DFT results

Task: estimate the LDA (VWN) result for hexagonal AlRu (P63/mmc) (on the lattice of AlCu).
Answer: density of electronic states g(E) within roughly 0.2 eV on either side of the Fermi level 0.749 states/eV per atom and average Fermi velocity 4.506 10⁵ m/s

Q: What does r2SCAN+U+rVV10 give for triclinic Mn3O(OH)5 (P1)?
A: The density is 3.65 g cm⁻³.

Task: estimate the r2SCAN result for monoclinic BaBi2 (P21/m).
Answer: mean atomic volume 38.5 Å³ per atom

Q: What does r2SCAN give for orthorhombic KNi5As3 (Cmcm)?
A: The density is 6.87 g cm⁻³, the atomisation energy per atom is 4.00 eV per atom and the total density of states (TDOS) at EF is 0.54 per eV per atom.

Task: estimate the a learned potential, quasi-harmonic to first order, on a structure that the potential relaxed and DFT didn't result for cubic Ce4Rh3 (I-43d).
Answer: orientationally averaged coefficient of linear thermal expansion α at room temperature from a machine-learned interatomic potential 9.2 ×10⁻⁶ K⁻¹, MLIP-predicted mean CLTE, 300 K to 1000 K 9.3 ×10⁻⁶ K⁻¹, average Grüneisen parameter at room temperature from a machine-learning potential 1.14, thermal pressure coefficient at room temperature from a machine-learning potential 1.92 MPa/K, MLIP-predicted coefficient of thermal expansion αa at room temperature 9.2 ×10⁻⁶ K⁻¹ and linear thermal expansivity parallel to b at room temperature (machine-learned force field) 9.2 ×10⁻⁶ K⁻¹

Q: What does PBEsol give for ThCr2Si2-type BaRh2As2?
A: The density of electronic states g(E) within roughly 0.2 eV on either side of the Fermi level is 0.650 states/eV per atom.

Task: estimate the HSE06 result for chalcopyrite CdSiAs2 (I-42d).
Answer: computed direct band gap 1.43 eV, density 5.03 g cm⁻³ and energy above the lowest-energy combination of other phases -51 meV atom⁻¹
Measurements on CdSiAs2 (I-42d) find a band gap of 1.55 eV (chalcopyrite) and a density of 5.12 g/cm³ (chalcopyrite, from lattice constants).

Task: estimate the r2SCAN result for cubic CrSeI (F-43m).
Answer: density 5.14 g cm⁻³, energy above the lowest-energy combination of other phases 18 meV atom⁻¹ and atomisation energy per atom 3.16 eV per atom

Q: What does PBEsol give for orthorhombic Ba2PdO3 (Immm)?
A: The Debye temperature ΘD from the average sound velocity is 337.3 K.

Q: What does r2SCAN+U give for monoclinic FeF2 (C2/m)?
A: The largest site-resolved magnetic moment is 3.45 μ_B, the saturation magnetic polarisation Js is 0.43 T and the E(lowest non-FM order) − E(FM) is -21 meV per magnetic atom.
In experiments on FeF2 (P42/mnm), the ordered moment is 4 μB (for Fe, 23 K). In experiments on FeF2 (amorphous), the saturation moment per atom is 1.3 μB (film, approximate; saturated at high field, below 21 K, magnetization).

Task: estimate the r2SCAN result for orthorhombic Pb2SiS4 (Ibam).
Answer: computed direct band gap 1.63 eV

Task: estimate the PBE result for RhPt3Zn4 (Im-3m).
Answer: density 13.77 g cm⁻³, energy above the lowest-energy combination of other phases 15 meV atom⁻¹, atomisation energy per atom 3.86 eV per atom and total density of states (TDOS) at EF 0.18 per eV per atom